Calculations on monoclinic dicopper tin trisulfide with r2SCAN+rVV10 yield a net magnetic moment of 0.00 μB per formula unit.
With vdW-DF-cx, we obtain for 1T-VTe2 in P-3m1 a net magnetic moment of 0.00 μB per formula unit.
With PBEsol, we obtain for the strontium ruthenium oxide Sr4RuO6 in R-3c (remark: other calculations of this phase find no net moment) a net magnetic moment of 2.00 μB per formula unit.
With r2SCAN+rVV10, we obtain for FeCoNiZnN in Pmmm (remark: another spin order may be lower) a net magnetic moment of 4.13 μB per formula unit.
With LDA, we obtain for the chromium platinum telluride CrPtTe4 in P2/m (remark: other calculations of this phase find no net moment) a net magnetic moment of 2.69 μB per formula unit.
With r2SCAN+U+rVV10, we obtain for the cesium lithium manganese chloride CsLiMnCl4 in P21/m a net magnetic moment of 0.00 μB per formula unit.
With r2SCAN+U, we obtain for the barium strontium manganese oxide Ba2Sr3Mn5O15 in P4/mmm a net magnetic moment of 0.00 μB per formula unit.
Calculations on the neodymium manganese rhenium germanide Nd2MnReGe2 in P-4m2 with mTASK (remark: doubtful; another spin order may be lower) yield a net magnetic moment of 11.45 μB per formula unit.